DFT results

Calculations on Ca2RuO4 (space group Pbca) with r²SCAN yield a percent change of axes for 1 percent of volume (a) of 0.58, a percent change of axes for 1 percent of volume (b) of 0.21 and a percent change of axes for 1 percent of volume (c) of 0.21. Calculations on tetragonal CaZn2Al2 (space group I4/mmm, #139) with r²SCAN yield a percent change of axes for 1 percent of volume (a) of 0.36 and a percent change of axes for 1 percent of volume (c) of 0.27.